## Ni2CuAl4 in R3m, No. 160
MACE-MPA-0 (machine-learned potential) results
C44: 45.21 GPa
Poisson's ratio (Hill): 0.342
longitudinal sound speed in the polycrystalline material: 5.683 km/s
transverse acoustic velocity v_T in polycrystalline form: 2.783 km/s
Debye characteristic temperature from elastic data: 389.4 K

## zincblende beryllium telluride, oxygen-on-tellurium substitution (O_Te)
r2SCAN with HSE06 band edges results
zero-phonon line (ZPL) for electron capture at q = -1: 1.51 eV
relaxation energy for electron capture in charge state -1: 0.34 eV
avg. phonon energy (e⁻ capture at q = -1): 53 meV
lower bound on the electron–phonon coupling strength (Huang–Rhys S) for electron capture at defect charge -1: 6.4
classical barrier height E_b for radiationless electron capture at defect charge -1: 1.03 eV
emission peak energy for radiative electron capture in charge state -1: 1.18 eV